DFT results

formula; symmetry; theory; MLIP-relaxed volume (no DFT relaxation) [Å³ per atom]; MLIP formation energy (MLIP-relaxed structure, no DFT relaxation) [eV/atom]; machine-learned force field energy above the hull of competing phases (MLFF-optimised geometry, not optimised by DFT) [meV per atom]
V₂CS₂; No. 164; a learned potential, on a structure that the potential relaxed and DFT didn't; 13.38; -0.795; 126
SrMo₂O₅; No. 65; a learned potential, on a structure that the potential relaxed and DFT didn't; 11.49; -2.371; 91
Na₄CaTi₄Te₉; No. 139; a learned potential, on a structure that the potential relaxed and DFT didn't; 26.85; -0.916; 129
Ba₂AuSe; No. 166; a learned potential, on a structure that the potential relaxed and DFT didn't; 35.87; -1.400; 127